Simulation summary

In the lab, BiCs3 (Fm-3m) shows a band gap of 0.55 eV (β). BiCs₃ [Fm3̄m] was studied in HSE06 hybrid DFT, where its computed Eg equals 1.0 eV. Within r2SCAN with HSE06 band edges, the point defect Ti_Ta in Ta₆Sr₃Si₄O₂₆ [P6̄2m] (in the growth that favours it most) is found to have an E_form at the VBM (q = +2) of -0.48 eV, an E_form at the VBM (q = 0) of 1.58 eV, an E_form at the VBM (q = -1) of 2.88 eV and an E_form at the VBM (q = -2) of 7.60 eV. ZrTi4Co [C2/m] was studied in r2SCAN meta-GGA, where its mean Bader basin volume V_Bader of Zr equals 17.5 Å^3, its mean Bader basin volume V_Bader of Ti equals 15.4 Å^3 and its mean Bader basin volume V_Bader of Co equals 22.7 Å^3. Within rVV10, PtSnTiSe₆ [P3m1] (+3.6% biaxial strain in the (0001) plane) is found to have a lowest optical phonon frequency at Γ (imaginary shown as negative) of 23.35 cm⁻¹. Within r2SCAN and r2SCAN+rVV10, Ag2BeSnSe4 [I-4] is found to have a maximum polar-mode LO frequency ωLO of 484 cm⁻¹. Within r2SCAN+rVV10, a-(Ta₂O₅)₀.₅₇₈(Bi₂O₃)₀.₁₄₇(SiO₂)₀.₂₇₆ (remark: a learned potential made the glass; this method failed its lab check; its conductivities tend to be low) is found to have a thermal conductivity at 600 K from Allen-Feldman theory of 0.734 W/mK. Na₃TeF [Pm3̄m] (at 2 GPa) was studied in QSGW, where its computed Eg equals 5.2 eV. Sn₂Sc₅Si₂ [Cmce] was studied in r2SCAN meta-GGA, where its single-crystal elastic constant C11 equals 164 GPa, its single-crystal elastic constant C12 equals 42.2 GPa, its single-crystal elastic constant C13 equals 40.2 GPa, its single-crystal elastic constant C22 equals 144 GPa, its single-crystal elastic constant C23 equals 45.5 GPa and its single-crystal elastic constant C33 equals 145 GPa. Within r2SCAN meta-GGA, a (110)-oriented surface of Au₄Cu₃Pd [P4/mmm] is found to have a work function Φ of 5.0 eV. Within HISS, the point defect Pt_Ag in chalcopyrite AlAgTe₂ (1 in 8) is found to have a computed highest occupied to lowest unoccupied eigenvalue gap of 1.386 eV, a total magnetization of the cell of 1 μ_B and a largest local spin magnetic moment μ_spin of 0.555 μ_B. Br on S's site in antifluorite Na2S [Fm-3m] (in the growth that favours it most) was studied in r2SCAN with HSE06 band edges, where its E_form at the VBM (q = +1) equals -2.49 eV and its E_form at the VBM (q = 0) equals 0.93 eV. RhPtW [I4mm] was studied in r2SCAN+rVV10, where its E_form equals -0.2 eV per atom.